Simulation summary

At the r²SCAN with spin–orbit coupling level, electron transport in Sr3Co(CN)3 [No. 176] (remark: The undoped crystal's own electrons and holes change the coefficient by 10 μV/K or more up to 10¹⁸ per cm³ at 900 K, and the second set's often at heavier doping and lower temperature too. Those values hang on the gap, and on giving electrons and holes the same relaxation time. r2SCAN usually makes a gap too narrow. HSE06 gives these bands a gap of 1.68 eV) shows a thermoelectric power at 300 K and a carrier density of 1e+18 cm⁻³ of -485 μV K⁻¹, a thermoelectric power at 300 K and a carrier density of 1e+19 cm⁻³ of -290 μV K⁻¹, a thermoelectric power at 300 K and a carrier density of 1e+20 cm⁻³ of -117 μV K⁻¹ and a thermoelectric power at 300 K and a carrier density of 1e+21 cm⁻³ of -26 μV K⁻¹.
At the r²SCAN with spin–orbit coupling level, positive charge carriers (holes) in α-tellurium dioxide shows a thermoelectric power at 300 K and a carrier density of 1e+18 cm⁻³ of 728 μV K⁻¹, a thermoelectric power at 300 K and a carrier density of 1e+19 cm⁻³ of 529 μV K⁻¹, a thermoelectric power at 300 K and a carrier density of 1e+20 cm⁻³ of 332 μV K⁻¹ and a thermoelectric power at 300 K and a carrier density of 1e+21 cm⁻³ of 145 μV K⁻¹.
According to HSE06 with spin–orbit coupling, electron transport in ordered Ba0.2Sr0.8O [No. 12] has a thermoelectric power at 300 K and a carrier density of 1e+18 cm⁻³ of -493 μV K⁻¹, a thermoelectric power at 300 K and a carrier density of 1e+19 cm⁻³ of -302 μV K⁻¹, a thermoelectric power at 300 K and a carrier density of 1e+20 cm⁻³ of -138 μV K⁻¹ and a thermoelectric power at 300 K and a carrier density of 1e+21 cm⁻³ of -38 μV K⁻¹.
According to r²SCAN with spin–orbit coupling, electron transport in SbO(PO4) [No. 15] has a thermoelectric power at 300 K and a carrier density of 1e+18 cm⁻³ of -434 μV K⁻¹, a thermoelectric power at 300 K and a carrier density of 1e+19 cm⁻³ of -242 μV K⁻¹, a thermoelectric power at 300 K and a carrier density of 1e+20 cm⁻³ of -85 μV K⁻¹ and a thermoelectric power at 300 K and a carrier density of 1e+21 cm⁻³ of -22 μV K⁻¹.
According to HSE06 with spin–orbit coupling, electrons in 2H-SiC [P63mc] has a thermoelectric power at 300 K and a carrier density of 1e+18 cm⁻³ of -418 μV K⁻¹, a thermoelectric power at 300 K and a carrier density of 1e+19 cm⁻³ of -226 μV K⁻¹ and a thermoelectric power at 300 K and a carrier density of 1e+20 cm⁻³ of -75 μV K⁻¹.
According to r²SCAN with spin–orbit coupling, electron transport in CaTi2O5 [No. 59] has a thermoelectric power at 300 K and a carrier density of 1e+18 cm⁻³ of -593 μV K⁻¹, a thermoelectric power at 300 K and a carrier density of 1e+19 cm⁻³ of -395 μV K⁻¹, a thermoelectric power at 300 K and a carrier density of 1e+20 cm⁻³ of -206 μV K⁻¹ and a thermoelectric power at 300 K and a carrier density of 1e+21 cm⁻³ of -54 μV K⁻¹.
According to r²SCAN with spin–orbit coupling, electron transport in Ba3Rh(CN)3 [No. 176] (remark: The undoped crystal's own electrons and holes change the coefficient by 10 μV/K or more up to 10¹⁸ per cm³ at 600 K and up to 10¹⁹ at 900 K, and the second set's often at heavier doping and lower temperature too. Those values hang on the gap, and on giving electrons and holes the same relaxation time. r2SCAN usually makes a gap too narrow. HSE06 gives these bands a gap of 0.97 eV) has a thermoelectric power at 300 K and a carrier density of 1e+18 cm⁻³ of -462 μV K⁻¹, a thermoelectric power at 300 K and a carrier density of 1e+19 cm⁻³ of -268 μV K⁻¹ and a thermoelectric power at 300 K and a carrier density of 1e+20 cm⁻³ of -104 μV K⁻¹.
At the r²SCAN with spin–orbit coupling level, positive charge carriers (holes) in pyrochlore lanthanum dititanate shows a thermoelectric power at 300 K and a carrier density of 1e+18 cm⁻³ of 634 μV K⁻¹, a thermoelectric power at 300 K and a carrier density of 1e+19 cm⁻³ of 438 μV K⁻¹, a thermoelectric power at 300 K and a carrier density of 1e+20 cm⁻³ of 262 μV K⁻¹ and a thermoelectric power at 300 K and a carrier density of 1e+21 cm⁻³ of 133 μV K⁻¹.
At the r²SCAN with spin–orbit coupling level, electron transport in BaSn2S5 [No. 56] shows a thermoelectric power at 300 K and a carrier density of 1e+18 cm⁻³ of -394 μV K⁻¹, a thermoelectric power at 300 K and a carrier density of 1e+19 cm⁻³ of -209 μV K⁻¹, a thermoelectric power at 300 K and a carrier density of 1e+20 cm⁻³ of -90 μV K⁻¹ and a thermoelectric power at 300 K and a carrier density of 1e+21 cm⁻³ of -66 μV K⁻¹.
At the HSE06 with spin–orbit coupling level, holes in MgGa2Te4 [I-4] shows a thermoelectric power at 300 K and a carrier density of 1e+18 cm⁻³ of 506 μV K⁻¹, a thermoelectric power at 300 K and a carrier density of 1e+19 cm⁻³ of 311 μV K⁻¹, a thermoelectric power at 300 K and a carrier density of 1e+20 cm⁻³ of 135 μV K⁻¹ and a thermoelectric power at 300 K and a carrier density of 1e+21 cm⁻³ of 38 μV K⁻¹.
According to r²SCAN with spin–orbit coupling, positive charge carriers (holes) in baylissite (K2Mg(CO3)2·4H2O) (remark: The holes are so heavy that they may hop rather than move in bands, which the calculation assumes) has a thermoelectric power at 300 K and a carrier density of 1e+18 cm⁻³ of 841 μV K⁻¹, a thermoelectric power at 300 K and a carrier density of 1e+19 cm⁻³ of 643 μV K⁻¹, a thermoelectric power at 300 K and a carrier density of 1e+20 cm⁻³ of 445 μV K⁻¹ and a thermoelectric power at 300 K and a carrier density of 1e+21 cm⁻³ of 246 μV K⁻¹.
According to HSE06 with spin–orbit coupling, positive charge carriers (holes) in SrCdBi2 [No. 139] has a thermoelectric power at 300 K and a carrier density of 1e+18 cm⁻³ of -107 μV K⁻¹, a thermoelectric power at 300 K and a carrier density of 1e+19 cm⁻³ of -106 μV K⁻¹, a thermoelectric power at 300 K and a carrier density of 1e+20 cm⁻³ of -79 μV K⁻¹ and a thermoelectric power at 300 K and a carrier density of 1e+21 cm⁻³ of 42 μV K⁻¹.
At the HSE06 with spin–orbit coupling level, electron transport in C10H14CuIS2 [No. 12] shows a thermoelectric power at 300 K and a carrier density of 1e+18 cm⁻³ of -637 μV K⁻¹, a thermoelectric power at 300 K and a carrier density of 1e+19 cm⁻³ of -439 μV K⁻¹, a thermoelectric power at 300 K and a carrier density of 1e+20 cm⁻³ of -244 μV K⁻¹ and a thermoelectric power at 300 K and a carrier density of 1e+21 cm⁻³ of -72 μV K⁻¹.
According to r²SCAN with spin–orbit coupling, electron transport in ordered Mg0.25Cd0.5Zn0.25Te [No. 82] has a thermoelectric power at 300 K and a carrier density of 1e+18 cm⁻³ of -236 μV K⁻¹, a thermoelectric power at 300 K and a carrier density of 1e+19 cm⁻³ of -84 μV K⁻¹ and a thermoelectric power at 300 K and a carrier density of 1e+20 cm⁻³ of -25 μV K⁻¹.
At the HSE06 with spin–orbit coupling level, positive charge carriers (holes) in Te2SO7 [No. 31] shows a thermoelectric power at 300 K and a carrier density of 1e+18 cm⁻³ of 613 μV K⁻¹, a thermoelectric power at 300 K and a carrier density of 1e+19 cm⁻³ of 415 μV K⁻¹, a thermoelectric power at 300 K and a carrier density of 1e+20 cm⁻³ of 223 μV K⁻¹ and a thermoelectric power at 300 K and a carrier density of 1e+21 cm⁻³ of 64 μV K⁻¹.
According to HSE06 with spin–orbit coupling, electron transport in TlBS2 [No. 166] has a thermoelectric power at 300 K and a carrier density of 1e+18 cm⁻³ of -583 μV K⁻¹, a thermoelectric power at 300 K and a carrier density of 1e+19 cm⁻³ of -385 μV K⁻¹, a thermoelectric power at 300 K and a carrier density of 1e+20 cm⁻³ of -190 μV K⁻¹ and a thermoelectric power at 300 K and a carrier density of 1e+21 cm⁻³ of -23 μV K⁻¹.